Computed values

| compound | space group | method | remark | result | observed |
|---|---|---|---|---|---|
| amorphous Ta83Bi17 oxide | - | r2SCAN+rVV10 | a learned potential made the glass | mass density 7.767 g cm⁻³; tensile modulus 80.416 GPa; average cation coordination number 5.700; mean bond length ⟨d⟩ 2.022 Å; formation energy per atom -2.825 eV/atom | - |
| Hf2Co3Cu4 | No. 69 | r2SCAN | elastically unstable | ρ 11 g cm⁻³ | - |
| D03 TaW3 | - | r2SCAN | - | ρ 18.65 g cm⁻³; energy relative to the most stable decomposition products 6 meV atom⁻¹; cohesive energy (E_coh) 8.06 eV/atom; total DOS at the Fermi energy 0.40 per eV per atom | - |
| V4P7 | No. 111 | r2SCAN | - | ρ 4.74 g cm⁻³; cohesive energy (E_coh) 4.47 eV/atom; total DOS at the Fermi energy 0.178 per eV per atom | - |
| Cr5S8 | No. 12 | r2SCAN | - | ρ 3.80 g cm⁻³; energy relative to the most stable decomposition products 29 meV atom⁻¹; cohesive energy (E_coh) 4.13 eV/atom; total DOS at the Fermi energy 0.20 per eV per atom | - |
| NpSi2 | No. 141 | r2SCAN | - | ρ 8.55 g cm⁻³ | density = 9.03 g/cm³ (tetragonal, C_c (ThSi2 type), calculated from lattice constants, X-ray) |
| amorphous Zr53Hf47 oxide | - | r2SCAN+rVV10 | a learned potential made the glass | mass density 7.36 g cm⁻³ | - |
| K2Mg3GeP4 | No. 21 | r2SCAN | - | ρ 2.346 g cm⁻³; mean NN distance 2.665 Å; length of lattice vector a 5.935 Å; lattice parameter b 13.94 Å; lattice parameter c 5.949 Å; average distance from the Ge site to its 4 nearest neighbors 2.401 Å | - |
| MgCN2 | No. 63 | r2SCAN+rVV10 | - | ρ 2.26 g cm⁻³; energy relative to the most stable decomposition products 40 meV atom⁻¹; cohesive energy (E_coh) 5.53 eV/atom | - |
| Al3C | No. 1 | r2SCAN | - | ρ 2.79 g cm⁻³; energy relative to the most stable decomposition products 79 meV atom⁻¹; cohesive energy (E_coh) 4.65 eV/atom; total DOS at the Fermi energy 0.16 per eV per atom | - |
| Zn8Ti7GeN16 | No. 1 | r2SCANh | - | ρ 5.06 g cm⁻³; energy relative to the most stable decomposition products 5 meV atom⁻¹ | - |
| NaLaTe2 | R-3m | r2SCAN | - | ρ 4.95 g cm⁻³; cohesive energy (E_coh) 4.05 eV/atom | - |
| Y2W2O7 | No. 12 | r2SCAN+U | - | ρ 7.98 g cm⁻³ | - |
| Ba4LaNi3O12 | No. 166 | r2SCAN | - | ρ 6.26 g cm⁻³; energy relative to the most stable decomposition products 56 meV atom⁻¹; cohesive energy (E_coh) 5.18 eV/atom; total DOS at the Fermi energy 0.63 per eV per atom | - |
| amorphous Si37S63 | - | r2SCAN+rVV10 | a learned potential made the glass | mass density 1.686 g cm⁻³; tensile modulus 13.376 GPa; average CN 2.750; mean bond length ⟨d⟩ 2.157 Å; formation energy per atom -0.572 eV/atom | - |
| rock-salt SrO | Fm-3m | r2SCAN+rVV10 | - | ρ 5.07 g cm⁻³; energy relative to the most stable decomposition products -847 meV atom⁻¹; cohesive energy (E_coh) 5.44 eV/atom | density = 5.1 g/cm³ (cubic, 298 K), cohesive energy = 5.2 eV per atom (atomization enthalpy at 298 K, from measured heats, thermochemical cycle) |
| amorphous 33.3Ta2O5·46.7TiO2·20PbO | - | r2SCAN+rVV10 | a learned potential made the glass | mass density 6.75 g cm⁻³ | - |
| La2Pt4B | No. 11 | r2SCAN | elastically unstable | ρ 12.5 g cm⁻³ | - |
| TaAu4 | No. 87 | r2SCAN | - | ρ 18.60 g cm⁻³; energy relative to the most stable decomposition products 85 meV atom⁻¹; cohesive energy (E_coh) 4.31 eV/atom; total DOS at the Fermi energy 0.65 per eV per atom | - |
| Mg2HfInB4 | P-6m2 | r2SCAN | - | ρ 6.27 g cm⁻³; cohesive energy (E_coh) 5.08 eV/atom; total DOS at the Fermi energy 0.105 per eV per atom | - |
| amorphous Al0.51Hf0.49O1.184N0.374 | - | r2SCAN+rVV10 | a learned potential made the glass | mass density 6.892 g cm⁻³; tensile modulus 161.062 GPa; average cation coordination number 5.260; mean bond length ⟨d⟩ 2.000 Å; formation energy per atom -2.954 eV/atom | - |
| CsLaO2 | No. 166 | r2SCAN+rVV10 | - | ρ 6.04 g cm⁻³; energy relative to the most stable decomposition products 5 meV atom⁻¹; cohesive energy (E_coh) 5.54 eV/atom | - |
| InRuO4 | No. 14 | r2SCAN | - | ρ 6.61 g cm⁻³; energy relative to the most stable decomposition products 5 meV atom⁻¹; cohesive energy (E_coh) 4.71 eV/atom | - |
| amorphous 57.8Al2O3·14.7B2O3·27.6GeO2 | - | r2SCAN+rVV10 | a learned potential made the glass | mass density 3.306 g cm⁻³; tensile modulus 120.747 GPa; average cation coordination number 4.403; mean bond length ⟨d⟩ 1.766 Å; formation energy per atom -2.823 eV/atom | - |